{"compound": "Ir3Pt", "space_group": "Pm-3m", "method": "DFT-r2SCAN", "net moment per formula unit [μB]": 0.00}
{"compound": "Cs6Fe2O5", "space_group": "C2/m", "method": "r²SCAN+U+rVV10", "net moment per formula unit [μB]": 0.00}
{"compound": "LiAlSe2", "space_group": "Pna21", "method": "DFT-r2SCAN", "net moment per formula unit [μB]": 0.00}
{"compound": "Mg2Ti3VN6", "space_group": "P2/c", "method": "DFT-r2SCAN", "net moment per formula unit [μB]": 0.00}
{"compound": "FeGe2", "space_group": "I4/mcm", "method": "MS2", "remark": "in its own antiferromagnetic order", "net moment per formula unit [μB]": 0.00}
{"compound": "BaHfCl6", "space_group": "P63/m", "method": "r²SCAN+rVV10", "net moment per formula unit [μB]": 0.00}
{"compound": "Mn3Co4Zn", "space_group": "R-3m", "method": "DFT (LDA)", "remark": "another spin order may be lower", "net moment per formula unit [μB]": 11.19}
{"compound": "Fe12O13", "space_group": "P-1", "method": "r²SCAN+U", "net moment per formula unit [μB]": 0.00}